According to GGA-PBEsol, SrLaTe$_2$ in R$\bar{3}$m (wavelength: 1064, thickness: 10) has a minimum ħω_p over polarizations of 3.28 eV, a second-largest principal plasma energy ħω_p as a fraction of the largest of 1, an energy width ΔE of the transparent range above the lowest plasmon resonance of 0.00 eV, a reflectance (1064 nm) of 42 %, a Q$_{LSP}$ (−ε′/ε″) at 1064 nm of 0.71 and a CIELAB L* of 51.
According to r²SCAN, Ca$_3$YCu$_4$O$_8$ in I4/mmm has a minimum ħω_p over polarizations of 0.46 eV, a second-largest principal plasma energy ħω_p as a fraction of the largest of 1, a fraction of incident solar radiation absorbed by a flat surface of 60 %, a light transmittance τ$_v$ of a layer of thickness 10 nm under daylight illumination of 89 %, a Q$_{LSP}$ (−ε′/ε″) at 633 nm of 0.00 and a reflectance (633 nm) of 43 %.
According to GGA-PBEsol, Cu$_2$TeSe$_2$ in C2/m (wavelength: 555, thickness: 200) has a minimum ħω_p over polarizations of 2.88 eV, a second-largest principal plasma energy ħω_p as a fraction of the largest of 0.79, a reflectance (555 nm) of 57 %, a Q$_{LSP}$ (−ε′/ε″) at 555 nm of 0.63, a CIELAB L* of 80.1 and a CIELAB a* of -1.